DFT results

Within r2SCAN, tetragonal V2W3Bi (space group I4/mmm) is found to have a volume of the conventional unit cell (Z = 4) of 431.5 Å³.

Within PBE, trigonal Co3BeGa2 (space group P-3m1) is found to have a volume of the conventional unit cell of 65.88 Å³ and a number of atoms in the cell of 6.

Within r2SCAN, trigonal BaCa2As2 (space group P-3m1) is found to have a volume of the conventional unit cell (5 atoms) of 165.1 Å³.

Within MACE-MPA-0 (machine-learned potential), tetragonal Hf2Ge (space group I4/mcm) is found to have a volume of the conventional unit cell of 232.3 Å³ and a number of atoms in the cell of 12.

Within r2SCAN+rVV10, rhombohedral CoGaSn2Sb3 (space group R-3m) is found to have a volume of the conventional unit cell (hexagonal axes) of 1143 Å³ and a number of formula units Z of 6.

Within PET-OMat-S (machine-learned potential), tetragonal Ti4Fe (space group I4/m) is found to have a volume of the conventional unit cell (10 atoms) of 154.6 Å³.

Within r2SCAN, tetragonal Ag2InAl2 (space group P4/mbm) is found to have a volume of the conventional unit cell of 188.9 Å³, a number of formula units Z of 2 and a volume per atom of 18.89 Å³.

tetragonal LaPtIrP2 (space group I-4m2) was studied in PBEsol, where its volume of the conventional unit cell (Z = 2) equals 173.5 Å³.

trigonal HfMoVTe6 (space group P3m1) was studied in rev-vdW-DF2, where its volume of the conventional unit cell equals 236.8 Å³, its number of atoms in the cell equals 9 and its volume per atom equals 26.31 Å³.

Within PET-MAD-S 1.6 (machine-learned potential), monoclinic Zn2InGa3Te8 (space group C2) is found to have a volume of the conventional unit cell of 880.5 Å³, a number of atoms in the cell of 28 and a volume per atom of 31.45 Å³.

Within r2SCAN, orthorhombic ZnInNO (space group Pmc2_1) is found to have a volume of the conventional unit cell of 109.9 Å³ and a number of atoms in the cell of 8.

Fe3Co2Mn7 (space group P-4m2) was studied in PBEsol, where its volume of the conventional unit cell (Z = 1) equals 121.3 Å³.

Within PBE, triclinic Sn3SiSSe7 (space group P1) is found to have a volume of the conventional unit cell of 388.4 Å³, a number of formula units Z of 1 and a volume per atom of 32.37 Å³.

Within r2SCAN+rVV10, monoclinic Na3YCl6 (space group P21/c) is found to have a volume of the conventional unit cell (Z = 2) of 486.2 Å³.

Within PBEsol, PbB2Se4 (space group I422) is found to have a volume of the conventional unit cell of 301.1 Å³, a number of formula units Z of 2 and a volume per atom of 21.51 Å³.

trigonal CsRbMg2SbP (space group P-3m1) was studied in SOGGA, where its volume of the conventional unit cell equals 409.3 Å³ and its number of formula units Z equals 2.

Within HSE06, tetragonal Rb3P7 (space group P4_1) is found to have a volume of the conventional unit cell (40 atoms) of 1308 Å³ and a volume per atom of 32.70 Å³.

monoclinic NaY2ScS4 (space group C2/m) was studied in PBE, where its volume of the conventional unit cell equals 328.6 Å³ and its number of atoms in the cell equals 16.

Within MACE-MPA-0 (machine-learned potential), monoclinic RuAl (space group P2/m) is found to have a volume of the conventional unit cell of 83.41 Å³ and a number of formula units Z of 3.

Within PET-MAD-S 1.6 (machine-learned potential), monoclinic Rb2Be8As5P (space group P2/m) is found to have a volume of the conventional unit cell (16 atoms) of 280.1 Å³.

Within PBE+D3(BJ), hexagonal InS (space group P6_3/mmc) is found to have a volume of the conventional unit cell of 209.0 Å³, a number of formula units Z of 4 and a volume per atom of 26.13 Å³.

Within r2SCAN, trigonal TiAlN2 (space group P3m1) is found to have a volume of the conventional unit cell (Z = 1) of 45.45 Å³.

Ta3SiC (space group Pnma) was studied in r2SCAN, where its volume of the conventional unit cell equals 285.2 Å³ and its number of formula units Z equals 4.

Within r2SCAN, hexagonal SmRhIn (space group P-62m) is found to have a volume of the conventional unit cell (9 atoms) of 196.1 Å³.

SrNiCu2 (space group R-3m) was studied in PET-OMat-S (machine-learned potential), where its volume of the conventional unit cell (hexagonal axes) equals 233.4 Å³ and its number of atoms in the cell equals 12.

MgPb3 (space group P-6m2) was studied in PET-OMat-S (machine-learned potential), where its volume of the conventional unit cell (Z = 1) equals 119.6 Å³ and its volume per atom equals 29.90 Å³.

tetragonal BaPt4B4 (space group I4/m) was studied in PBEsol, where its volume of the conventional unit cell (Z = 2) equals 250.1 Å³.

Within PBEsol, hexagonal LuAl2B6 (space group P6/mmm) is found to have a volume of the conventional unit cell of 82.53 Å³, a number of atoms in the cell of 9 and a volume per atom of 9.170 Å³.

MnVF4 (space group Cmmm) was studied in r2SCAN+U, where its volume of the conventional unit cell equals 154.4 Å³ and its number of formula units Z equals 2.

rhombohedral SrAl2As2 (space group R-3m) was studied in SevenNet-l3i5 (machine-learned potential), where its volume of the conventional unit cell (hexagonal axes, Z = 3) equals 382.4 Å³ and its volume per atom equals 25.49 Å³.

hexagonal Zr6MnTe2 (space group P-62m) was studied in PET-OMat-S (machine-learned potential), where its volume of the conventional unit cell equals 192.2 Å³ and its number of atoms in the cell equals 9.

Within r2SCAN+rVV10, Sr4BiO7 (space group P21) is found to have a volume of the conventional unit cell of 383.3 Å³ and a number of formula units Z of 2.